Simulation summary

At the DFT (r2SCAN) level, monoclinic SnAu6Mg2 (space group C2/m, no. 12) shows a resistivity times mean free path along worst axis of 15.8 ×10⁻¹⁶ Ω m². At the r2SCAN+rVV10 level, DyCl3 (space group Cmcm) (at 600 K) shows a frequency below which heat is carried in 100 nm grains (50%) of 53 cm-1 and a frequency below which heat is carried in 100 nm grains (90%) of 141 cm-1. According to DFT (r2SCAN), orthorhombic RuCaSb2Te6 (space group Pmn2_1, no. 31) has a volume of 31.3 Å³ per atom. At the DFT (r2SCAN) level, cubic SnCu3Ba4O9 (space group Pm-3n, no. 223) (absolute temperature 600 K) shows a frequency below which heat is carried in 100 nm grains (50%) of 62 cm-1 and a frequency below which heat is carried in 100 nm grains (90%) of 196 cm-1. According to r2SCAN with spin–orbit coupling, hole transport in rhombohedral ordered Cd0.8Zn0.2S (space group R3m, no. 160) has a Seebeck coefficient at 600 K (doping 1e+18 per cm³) of 663 μV/K, a Seebeck coefficient at 600 K (doping 1e+19 per cm³) of 466 μV/K, a Seebeck coefficient at 600 K (doping 1e+20 per cm³) of 275 μV/K and a Seebeck coefficient at 600 K (doping 1e+21 per cm³) of 122 μV/K. At the DFT (r2SCAN) level, a neutral Ni vacancy in Mo2Ni9Zn (space group P4/mmm) (site 1c at 0.5 0.5 0, Ni-rich) shows a unrelaxed formation energy of 1.39 eV. According to r2SCAN+rVV10, tetragonal NH4TlCl4 (space group I4_1/a, no. 88) has an electron effective mass of 0.81 electron masses. At the hybrid DFT (HSE06) level, tetragonal VTaGaO6 (space group P4_2nm, no. 102) shows a calculated band gap of 3.19 eV. At the r2SCAN with HSE06 band edges level, V_{Ti} in orthorhombic Sn3TiO8 (space group Immm, no. 71) (remark: further charges may be stable) shows a transition level above valence band (+2/+1) of 0.44 eV, a transition level below conduction band (+2/+1) of 3.32 eV, a transition level above valence band (+1/0) of 1.21 eV, a transition level below conduction band (+1/0) of 2.55 eV, a transition level above valence band (0/-3) of 1.74 eV and a transition level below conduction band (0/-3) of 2.02 eV. According to r2SCAN+rVV10, tetragonal SrBa2Te2 (space group P4/mbm, no. 127) has a quadrupole coupling size (Sr) of 38.8 MHz, a highest NQR line (Sr) of 6.46 MHz, a field gradient Vzz (Te) of -4.88 ×10²¹ V/m² and a field gradient's asymmetry (Te) of 0.61. At the PBEsol+DMFT level, tetragonal Ga2Ni2PtIrTi2 (space group P-4m2, no. 115) shows a largest lasting moment of a d shell in the paramagnet of 0.188 μB, a largest instantaneous moment of a d shell of 1.556 μB and a mass enhancement of the quasiparticles of 1.301. At the r2SCAN+rVV10 level, monoclinic Pu2AcCs3S6 (space group C2/m, no. 12) shows a magnetic moment of 0.00 μB per atom.